{"formula": "TiICl2", "sg": "C2/m", "xc": "r2SCAN+rVV10", "energy of formation [eV per atom]": -1.64}
{"formula": "AuCu2In", "sg": "P-3m1", "xc": "LAK", "remark": "doubtful: it includes the strain energy of another functional's geometry", "energy of formation [eV per atom]": 0.18}
{"formula": "Li2Cu2TiS4", "sg": "I-42m", "case": "m/n superlattice, m = 1, n = 1", "xc": "PET-OMAD-S (machine-learned potential)", "energy of formation [eV per atom]": -0.93}
{"formula": "RbCu2TaS4", "sg": "Pma2", "xc": "r2SCAN meta-GGA", "energy of formation [eV per atom]": -1.01}
{"formula": "Cs2V2HF5", "sg": "P4/mmm", "xc": "r2SCAN+U", "energy of formation [eV per atom]": -2.54}
{"formula": "La6MgIn", "sg": "Fm-3m", "xc": "r2SCAN meta-GGA", "energy of formation [eV per atom]": -0.20}
{"formula": "Fe2IrPt", "sg": "I4/mmm", "xc": "r2SCAN meta-GGA", "energy of formation [eV per atom]": -0.27}
{"formula": "Lu2HgS4", "sg": "P-1", "xc": "r2SCAN+rVV10", "energy of formation [eV per atom]": -1.70}
{"formula": "PdPtI4", "sg": "P-1", "xc": "optB86b-vdW", "energy of formation [eV per atom]": -0.11}
{"formula": "Li8Sb2O9", "sg": "P-1", "xc": "r2SCAN meta-GGA", "energy of formation [eV per atom]": -1.96}
{"formula": "NaPaN2", "sg": "I4_1/amd", "case": "NSP calculation", "xc": "r2SCAN meta-GGA", "energy of formation [eV per atom]": -1.42}
{"formula": "A15 Nb3Ge", "sg": "Pm-3n", "xc": "r2SCAN meta-GGA", "energy of formation [eV per atom]": -0.33}
{"formula": "Hg2BeSnS4", "sg": "I-42m", "xc": "r2SCAN meta-GGA", "energy of formation [eV per atom]": -0.40}
{"formula": "SrRh2O4", "sg": "Pmmn", "xc": "r2SCAN meta-GGA", "energy of formation [eV per atom]": -1.55}
{"formula": "FeGe2", "sg": "Fm-3m", "xc": "r2SCAN meta-GGA", "energy of formation [eV per atom]": 0.21}
{"formula": "Hf3Ta3SiAs2", "sg": "P-62m", "xc": "DFT (PBEsol)", "energy of formation [eV per atom]": -0.67}